r2SCAN gives CrAu₈ in I4/mmm, No. 139 a shear modulus of 21.4 GPa, a Young modulus of 61.2 GPa, a Poisson coefficient of 0.43, a mass density of 17.3 g cm⁻³, a bulk modulus (K) of 148 GPa and a universal elastic anisotropy index of 0.80.

r2SCAN+rVV10 gives Rb₂TaSeCl₅ in I4mm, No. 107 a volume of 28.1 Å³ per atom.

r2SCAN+rVV10 gives fcc Pd(111)/CaCu5-type ThIr₅(0001) an ideal work of separation (W_sep) of 4.39 J/m², a shortest distance across the interface of 2.66 Å and a junction contact potential of -0.07 eV.

TASK predicts that Pd₃Au₃In₂ in Pmmm, No. 47 has a reflectance R at λ = 589 nm of 59.67 %, a n at 589 nm of 2.512, an extinction coefficient κ (λ = 589 nm) of 3.547, a n at 193 nm of 1.434 and an extinction coefficient κ (λ = 193 nm) of 1.728.

r2SCAN predicts that Fe₂CoPt₆ in Fmmm, No. 69 has a Bader volume averaged over Fe sites of 9.4 Å3, a Bader volume averaged over Co sites of 9.9 Å3 and a Bader volume averaged over Pt sites of 16.7 Å3.

r2SCAN gives Cu₂AsPO₇ in Cm, No. 8 a volume of 11.6 Å³ per atom.

r2SCAN+rVV10 predicts that CoCrTe₄ in P2/m, No. 10 has an average Co Bader charge of 0.15 e, an average Cr Bader charge of 0.90 e and an average Te Bader charge of -0.26 e.

r2SCAN predicts that a HfGe contact to InAlAs₂(001) has an interfacial energy per unit area (γ_int) of 0.59 J/m².

Boltzmann equation in PET-MAD, on a structure that the potential relaxed and DFT didn't predicts that RbMoSbO6 in P41 (temperature: 300) has a coherence fraction κC/κL at 300 K (MLIP, BTE) of 48.00 %, a four-phonon scattering fraction for heat-carrying phonons at 300 K (BTE, MLIP) of 6.0 %, a phonon mean free path at 50% cumulative lattice thermal conductivity at 300 K (BTE, machine-learning potential) of 1.9 nm, a κph(300 K) along a from Boltzmann transport with a machine-learned force field of 1.21 W/m-K, a lattice contribution to the thermal conductivity along b at 300 K (Boltzmann transport, ML interatomic potential) of 1.21 W/m-K and a phonon thermal conductivity along the c axis at 300 K from the BTE with an ML potential of 1.26 W/m-K.

r2SCAN with HSE06 band edges gives Pr_{Li} in LiScO₂ in I4₁/amd, No. 141 a ZPL (h⁺ capture at q = +1) of 4.49 eV, a lattice reorganization energy λ (h⁺ capture, initial q = +1) of 0.73 eV, a mean phonon energy Eph for capture of a hole by the +1 charge state of 72 meV, a lower limit of the Huang-Rhys parameter for hole capture at q = +1 of 10.1, a crossing-point barrier for nonradiative multiphonon hole capture by the center in charge state +1 of 4.86 eV and a free-to-bound emission peak (radiative hole capture, initial q = +1) of 3.76 eV.

r2SCAN with HSE06 band edges predicts that v_{Be} in La₃BeAlS₇ in P6₃, No. 173 (at the defect's most favorable μ limit) (remark: further charges may be stable) has a formation energy with the Fermi level at midgap of 1.43 eV.

r2SCAN predicts that Ti₄CuGa in Cmmm, No. 65 has a Ga 4p PDOS per atom integrated over occupied states of 2.9 and a Ga 4p-band center vs. EF (occupied states) of -2.67 eV.

r2SCAN with HSE06 band edges gives the Al₂O₃–largely disordered ScSr interface, interfacial oxygen 7 nm⁻² (remark: a learned potential made the glass; doubtful) a Schottky barrier height for holes of 5.285 eV.

DD-RSH-CAM predicts that Se_{Sb} in SbAsSe₃ in Pnma, No. 62 (remark: further charges may be stable) has an ε(+/-) − Ev of 0.40 eV and an Ec − ε(+/-) of 0.44 eV.

DD-RSH-CAM predicts that Al on Zn's site in CdZn3Se4 in P-43m has an ε(+/0) − Ev of 2.68 eV and an Ec − ε(+/0) of 0.02 eV.

r2SCAN with HSE06 band edges predicts that N_{O} in Na₂PdO₂ in Immm, No. 71 has an unpaired electron count at charge +1 of 0.00, an unpaired electron count at charge 0 of 1 and an unpaired electron count at charge -1 of 0.00.

Ziman's formula (on r2SCAN's electron-phonon coupling, with PBEsol's spin-orbit correction) predicts that ScHf₂N₃ in I4/mmm, No. 139 (spin-orbit: if heavy) has a (1/ρ)(dρ/dT) of the phonon-limited resistivity at 300 K in r2SCAN with any SOC correction of 0.445 % per K.

r2SCAN+rVV10 gives Pnma YCuS2(100) on P-3m1 HfSe2(0001) an ideal work of separation (W_sep) of 0.259 J/m², a shortest distance across the interface of 3.35 Å and an interface dipole Δ of 0.245 eV.

r2SCAN predicts that La₂AgGa in Fm-3m, No. 225 has a net magnetization of 0.029 T and a spin polarization of the density of states at the Fermi level of 35 %.

r2SCAN gives LaIr₂Ge₂ in P4/nmm, No. 129 a Drude plasma energy ħΩ_p of 3.85 eV, an rms Fermi velocity ⟨v_F²⟩^(1/2) of 4.54 ×10⁵ m/s, an electrical resistivity times electron MFP of 16.1 ×10⁻¹⁶ Ω m², an ωp,min of 2.04 eV, a maximum Drude plasma frequency of 4.48 eV and a ρλ product along the best axis of 12.2 ×10⁻¹⁶ Ω m².

r2SCAN-L predicts that Ti₃WAl₂ in P4/mmm, No. 123 has a volume of 16.0 Å³ per atom.

r2SCAN with HSE06 band edges predicts that K_{Ba} in gamma-Ba₄Ta₂O₉ in P6₃/m, No. 176 (Wyckoff 4f, x = 1/3, y = 2/3, z = 0.13) (remark: further charges may be stable) has an ε(+/-) − Ev of 1.04 eV and an Ec − ε(+/-) of 4.55 eV.

HSE06 gives CaAlAsO in P6₃mc, No. 186 a calculated direct gap Eg^dir of 3.27 eV and a calculated Eg^SOC of 2.76 eV.

r2SCAN with spin–orbit coupling predicts that holes in Y2ZnS4 in Pnma has a S at carrier concentration 1e+18 cm⁻³ and T = 600 K of 627 uV/K, a S at carrier concentration 1e+19 cm⁻³ and T = 600 K of 430 uV/K, a S at carrier concentration 1e+20 cm⁻³ and T = 600 K of 242 uV/K and a S at carrier concentration 1e+21 cm⁻³ and T = 600 K of 87 uV/K.